Simulation summary

compound, functional, remark, inverse interface capacitance with both electronic and lattice screening [m²/F], interface contribution to EOT (relaxed ions) [Å]
monoclinic ScAl3N4(010)/ML MoSe2 interface, r2SCAN+rVV10, an idealized interface; this method failed its lab check, 3.6, 1.2